First-principles data

When Y incorporated on the La sublattice (Y<sub>La</sub>) in rock-salt LaP (Fm-3m) (defect formation energy minimized over growth conditions) is calculated with r2SCAN+rVV10 with HSE06 band edges, the formation energy in the 0 charge state with the Fermi level at the valence band maximum is 0.21 eV.
When Ho incorporated on the La sublattice (Ho<sub>La</sub>) in GaLaOS<sub>2</sub> (Pbcm) (defect formation energy minimized over growth conditions) is calculated with r2SCAN with HSE06 band edges, the formation energy in the 0 charge state with the Fermi level at the valence band maximum is 1.11 eV.
When Mn incorporated on the Zn sublattice (Mn<sub>Zn</sub>) in AsPSiZn (Cc) (defect formation energy minimized over growth conditions) is calculated with r2SCAN with HSE06 band edges (remark: further charges may be stable), the formation energy in the -1 charge state with the Fermi level at the valence band maximum is 2.15 eV and the formation energy in the -2 charge state with the Fermi level at the valence band maximum is 4.65 eV.
We ran r2SCAN with HSE06 band edges on S incorporated on the N sublattice (S<sub>N</sub>) in N<sub>2</sub>SrTi (P4/nmm) (2c site at fractional coordinates (0.25, 0.25, 0.68), growth optimized for forming this defect) (remark: further charges may be stable) and found that its formation energy in the 0 charge state with the Fermi level at the valence band maximum is 2.23 eV.
We ran r2SCAN with HSE06 band edges on Cl on O's site in CaSeO4 (I41/a) (in equilibrium with the phases into which the crystal would decompose) and found that its formation energy in the 0 charge state with the Fermi level at the valence band maximum is 3.56 eV and its formation energy in the -1 charge state with the Fermi level at the valence band maximum is 6.91 eV.
When N incorporated on the O sublattice (N<sub>O</sub>) in γ-O<sub>7</sub>Si<sub>2</sub>Y<sub>2</sub> (P2<sub>1</sub>/c) (under growth conditions most conducive to the defect, on the 2a site at (0, 0, 0)) is calculated with r2SCAN with HSE06 band edges, the formation energy in the 0 charge state with the Fermi level at the valence band maximum is 2.19 eV and the formation energy in the -1 charge state with the Fermi level at the valence band maximum is 4.97 eV.
When S incorporated on the F sublattice (S<sub>F</sub>) in cotunnite-type CaF<sub>2</sub> (4c site at fractional coordinates (0.48, 0.25, 0.84), growth optimized for forming this defect) is calculated with r2SCAN with HSE06 band edges (remark: further charges may be stable), the formation energy in the +3 charge state with the Fermi level at the valence band maximum is -5.46 eV, the formation energy in the +2 charge state with the Fermi level at the valence band maximum is -3.06 eV, the formation energy in the 0 charge state with the Fermi level at the valence band maximum is 2.94 eV and the formation energy in the -1 charge state with the Fermi level at the valence band maximum is 7.59 eV.
When interstitial Sr (Sr<sub>i</sub>) in H<sub>2</sub>O<sub>2</sub>Sr (Pnma) (defect formation energy minimized over growth conditions) is calculated with r2SCAN with HSE06 band edges (remark: further charges may be stable), the formation energy in the +2 charge state with the Fermi level at the valence band maximum is -4.51 eV and the formation energy in the 0 charge state with the Fermi level at the valence band maximum is 5.53 eV.
We ran r2SCAN with HSE06 band edges on a Lu-site vacancy (V<sub>Lu</sub>) in tetragonal scheelite LuNbO<sub>4</sub> (defect formation energy minimized over growth conditions) (remark: further charges may be stable) and found that its formation energy in the +2 charge state with the Fermi level at the valence band maximum is 3.53 eV, its formation energy in the +1 charge state with the Fermi level at the valence band maximum is 4.82 eV, its formation energy in the 0 charge state with the Fermi level at the valence band maximum is 6.10 eV, its formation energy in the -1 charge state with the Fermi level at the valence band maximum is 7.30 eV and its formation energy in the -3 charge state with the Fermi level at the valence band maximum is 9.84 eV.
We ran r2SCAN+rVV10 with HSE06 band edges on Cl incorporated on the Se sublattice (Cl<sub>Se</sub>) in Ge<sub>4</sub>Se<sub>9</sub> (Pca2<sub>1</sub>) (under growth conditions most conducive to the defect, on the 4a site at (0.15, 0.34, 0.48)) and found that its formation energy in the +1 charge state with the Fermi level at the valence band maximum is 0.15 eV, its formation energy in the 0 charge state with the Fermi level at the valence band maximum is 1.31 eV and its formation energy in the -1 charge state with the Fermi level at the valence band maximum is 2.47 eV.
We ran r2SCAN+rVV10 with HSE06 band edges on O incorporated on the S sublattice (O<sub>S</sub>) in P<sub>2</sub>PtS<sub>6</sub> (C2) (4c site at fractional coordinates (0.24, -0.0, 0.76), growth optimized for forming this defect) and found that its formation energy in the 0 charge state with the Fermi level at the valence band maximum is 1.12 eV and its formation energy in the -1 charge state with the Fermi level at the valence band maximum is 2.61 eV.
We ran r2SCAN with HSE06 band edges on N incorporated on the O sublattice (N<sub>O</sub>) in Ca<sub>2</sub>O<sub>7</sub>Ta<sub>2</sub> (C2/m) (2c site at fractional coordinates (0, 0, 0.5), growth optimized for forming this defect) (remark: further charges may be stable) and found that its formation energy in the +2 charge state with the Fermi level at the valence band maximum is -0.96 eV, its formation energy in the +1 charge state with the Fermi level at the valence band maximum is 0.73 eV, its formation energy in the 0 charge state with the Fermi level at the valence band maximum is 2.34 eV and its formation energy in the -1 charge state with the Fermi level at the valence band maximum is 4.64 eV.
When P on Si's site in BeCdSi2P4 (I-4) (site 2d at 0 0.5 0.75, in the growth that favours it most) is calculated with r2SCAN with HSE06 band edges (remark: further charges may be stable), the formation energy in the +1 charge state with the Fermi level at the valence band maximum is -0.41 eV, the formation energy in the -1 charge state with the Fermi level at the valence band maximum is 3.35 eV and the formation energy in the -2 charge state with the Fermi level at the valence band maximum is 5.99 eV.
We ran r2SCAN with HSE06 band edges on interstitial Ba (Ba<sub>i</sub>) in BaHI<sub>3</sub>O<sub>9</sub> (P2<sub>1</sub>/c) (in equilibrium with the competing phases the host would decompose into) (remark: further charges may be stable) and found that its formation energy in the +1 charge state with the Fermi level at the valence band maximum is 3.11 eV and its formation energy in the 0 charge state with the Fermi level at the valence band maximum is 4.96 eV.
When an O-site vacancy (V<sub>O</sub>) in B<sub>4</sub>CaO<sub>7</sub> (Pmn2<sub>1</sub>) (under growth conditions most conducive to the defect, on the 2a site at (0, 0.78, 0.6)) is calculated with r2SCAN with HSE06 band edges, the formation energy in the +2 charge state with the Fermi level at the valence band maximum is -5.50 eV, the formation energy in the +1 charge state with the Fermi level at the valence band maximum is -1.16 eV, the formation energy in the 0 charge state with the Fermi level at the valence band maximum is 2.43 eV, the formation energy in the -1 charge state with the Fermi level at the valence band maximum is 8.28 eV, the formation energy in the -2 charge state with the Fermi level at the valence band maximum is 14.55 eV and the formation energy in the -3 charge state with the Fermi level at the valence band maximum is 23.20 eV.
We ran r2SCAN+rVV10 with HSE06 band edges on C incorporated on the P sublattice (C<sub>P</sub>) in CuPt-ordered AsIn<sub>2</sub>P (defect formation energy minimized over growth conditions) and found that its formation energy in the 0 charge state with the Fermi level at the valence band maximum is 2.80 eV and its formation energy in the -1 charge state with the Fermi level at the valence band maximum is 2.83 eV.